Simulation summary

Ce2BiO2 in I4/mmm; PBE (remark: other calculations of this phase find no net moment); magnetic moment 1.04 μB/formula unit
strontium bismuth selenide SrBiSe2 in No. 123; r2SCAN+rVV10; net magnetic moment 0.00 μB per formula unit
Sc3N2 in R-3m; rev-vdW-DF2; magnetic moment per formula unit 0.00 μB
manganese cobalt germanide MnCoGe in No. 107; WC (remark: another spin order may be lower); total magnetic moment per formula unit 2.92 μB
Tm-Hg compound TmHg in No. 221; r2SCAN (remark: other calculations of this phase find no net moment); net magnetic moment 1.57 μB/formula unit
Ca3MnN3H in P63/m; r2SCAN; magnetic moment 0.00 μB/formula unit
beta-FeSe in P4/nmm; r2SCAN+D3 (remark: in its own antiferromagnetic order); magnetic moment per formula unit 0.00 μB
gallium bismuth antimonide Ga2BiSb in No. 122; r2SCAN; net magnetic moment 0.00 μB per formula unit
iron cobalt germanide Fe5Co4Ge in No. 12; r2SCAN; magnetic moment per formula unit 20.6 μB
potassium yttrium oxide KYO2 in No. 194; r2SCAN; net moment 0.00 μB/formula unit
Co-Ni-Cu compound Co3Ni2Cu in No. 164; r2SCAN+rVV10 (remark: the magnetic order is undecided); net magnetic moment 6.76 μB/formula unit
iron tetrachloride in No. 65; rev-vdW-DF2; net magnetisation per formula unit 0.00 μ_B
K5Co2S4Br in No. 107; HSE06; net moment per formula unit 0.00 μB
sodium lithium chromium oxide NaLi2CrO4 in No. 121; r2SCAN+rVV10 (remark: other calculations of this phase find no net moment); total spin moment 1.00 μB/formula unit
La-Mg-Cu compound LaMgCu2 in No. 194; r2SCAN; net magnetisation per formula unit 0.00 μ_B
iron iridium cobalt germanide Fe4IrCoGe2 in No. 115; PBEsol (remark: another spin order may be lower); magnetic moment 9.91 μB/formula unit
I-copper tungsten sulfide; r2SCANh; net magnetic moment 0.00 μB per formula unit
Rb2LiSbCl6 in No. 225; r2SCAN+rVV10; magnetic moment 0.00 μB per formula unit
Mo-Cr-Rh-Pt compound Mo3CrRh11Pt in No. 38; r2SCAN; magnetic moment per formula unit 0.00 μB
KYCu2O4 in P4/mmm; r2SCAN; magnetic moment per formula unit 0.00 μB
Sr2RuFeO6 in Fm-3m; PBE (remark: not the ground state; doubtful); total spin moment 6.77 μB per formula unit
CrNbO4 in Pmn21; AM05 (remark: another spin order may be lower); net magnetic moment 2.91 μB/formula unit
LaYO2 in P4mm; r2SCAN; net magnetisation per formula unit 0.00 μ_B
copper zinc oxide CuZn5O6 in No. 156; AM05 (remark: doubtful); magnetic moment 0.47 μB/formula unit
palladium thiophosphate in No. 164; r2SCAN; net moment per formula unit 0.00 μB
T′-neodymium cuprate; r2SCAN (remark: in its own antiferromagnetic order; 4f moments left out); net magnetic moment 0.00 μB per formula unit
FePt2Ni in P4/mmm; optB86b-vdW; magnetic moment per formula unit 4.65 μB
molybdenum vanadium telluride Mo2VTe6 in No. 12; r2SCAN+rVV10 (remark: other calculations of this phase find no net moment); total spin moment 2.01 μB/formula unit
cesium nitrite in No. 152; rev-vdW-DF2; total magnetic moment 0.00 μB per formula unit
palladium zirconium oxide PdZrO3 in No. 5; r2SCAN; magnetic moment per formula unit 0.00 μB
CsCeZn2Br8 in R-3; r2SCAN+U; net magnetic moment 1.00 μB per formula unit
Pd-Cu compound Pd13Cu3 in No. 38; r2SCAN; total spin moment 2.91 μB/formula unit